Task: estimate the r²SCAN, against HSE06's band edges result for Co on Al's site in YAl3N4 (Cm).
Answer: defect's donor level, below the conduction-band bottom 2.79 eV, defect's acceptor level, above the valence-band top 1.83 eV and defect's deepest level, from the nearer band edge 1.83 eV

Task: estimate the a hydrogen-like model (on r²SCAN's band mass) result for Ga(i) in bismuth oxysulfide (Pnnm) (remark: a hydrogen-like estimate).
Answer: defect's donor level, below the conduction-band bottom 0.00 eV and defect's deepest level, from the nearer band edge 0.01 eV

Q: What does r²SCAN+rVV10, against HSE06's band edges give for Br on Se's site in SiSeS (P21/c)?
A: The defect's donor level, below the conduction-band bottom is 1.57 eV, the defect's acceptor level, above the valence-band top is 2.12 eV and the defect's deepest level, from the nearer band edge is 1.57 eV.

Q: What does r²SCAN, against HSE06's band edges give for Mn on Zn's site in SrZnAs2O7 (P21/c)?
A: The defect's donor level, below the conduction-band bottom is 2.34 eV, the defect's acceptor level, above the valence-band top is 4.77 eV and the defect's deepest level, from the nearer band edge is 2.34 eV.

Q: What does r²SCAN, against HSE06's band edges give for interstitial Ag in Y3BiO6 (R-3)?
A: The defect's donor level, below the conduction-band bottom is 2.16 eV, the defect's acceptor level, above the valence-band top is 1.84 eV and the defect's deepest level, from the nearer band edge is 1.84 eV.

Task: estimate the r²SCAN+rVV10, against HSE06's band edges result for H(i) in BeAlGe2AsTe (P3m1).
Answer: defect's donor level, below the conduction-band bottom 0.83 eV, defect's acceptor level, above the valence-band top 0.63 eV, defect's deepest level, from the nearer band edge 0.63 eV and formation energy of interstitial H⁺ at the valence-band top 0.81 eV

Task: estimate the r²SCAN, against HSE06's band edges result for Cl(i) in Ga8SbAs7 (F-43m).
Answer: defect's donor level, below the conduction-band bottom 0.33 eV, defect's acceptor level, above the valence-band top 0.58 eV and defect's deepest level, from the nearer band edge 0.33 eV

Task: estimate the r²SCAN, against HSE06's band edges result for Zn(i) in Cu2CdGeSeS3 (Cm).
Answer: defect's donor level, below the conduction-band bottom 0.68 eV and defect's deepest level, from the nearer band edge 0.68 eV

Q: What does a hydrogen-like model (on r²SCAN's band mass) give for Zn(i) in tetragonal palladium(II) sulfide (remark: a hydrogen-like estimate)?
A: The defect's donor level, below the conduction-band bottom is 0.02 eV and the defect's deepest level, from the nearer band edge is 0.07 eV.

Q: What does a hydrogen-like model (on r²SCAN's band mass) give for interstitial Ag in In2SnO5 (Pnma) (remark: a hydrogen-like estimate)?
A: The defect's donor level, below the conduction-band bottom is 0.01 eV.

Q: What does r²SCAN, against HSE06's band edges give for F(i) in MgBeSn2P4 (I-4)?
A: The defect's donor level, below the conduction-band bottom is 1.38 eV, the defect's acceptor level, above the valence-band top is 0.50 eV and the defect's deepest level, from the nearer band edge is 0.50 eV.

Task: estimate the r²SCAN+rVV10, against HSE06's band edges result for As on Se's site in Sr2ZnGe2OSe6 (P-421m).
Answer: defect's donor level, below the conduction-band bottom 1.04 eV, defect's acceptor level, above the valence-band top 1.67 eV, defect's deepest level, from the nearer band edge 1.04 eV, peak energy of the acceptor's emission 1.25 eV and defect's classical barrier to capture 0.93 eV

Q: What does r²SCAN, against HSE06's band edges give for Fe on Si's site in Be2Si2As3P (C2)?
A: The defect's donor level, below the conduction-band bottom is 1.40 eV, the defect's acceptor level, above the valence-band top is 0.22 eV and the defect's deepest level, from the nearer band edge is 0.22 eV.

Q: What does r²SCAN, against HSE06's band edges give for Fe on Tm's site in BaTm2O4 (Cmcm) (remark: 4f levels left out)?
A: The defect's donor level, below the conduction-band bottom is 2.91 eV, the defect's acceptor level, above the valence-band top is 2.91 eV and the defect's deepest level, from the nearer band edge is 1.51 eV.

Q: What does r²SCAN, against HSE06's band edges give for Co(In) in indium monosulfide (Pnnm)?
A: The defect's donor level, below the conduction-band bottom is 1.78 eV, the defect's acceptor level, above the valence-band top is 0.76 eV and the defect's deepest level, from the nearer band edge is 0.76 eV.

Task: estimate the r²SCAN, against HSE06's band edges result for Pt(B) in c-boron nitride.
Answer: defect's donor level, below the conduction-band bottom 3.44 eV, defect's acceptor level, above the valence-band top 3.53 eV and defect's deepest level, from the nearer band edge 2.35 eV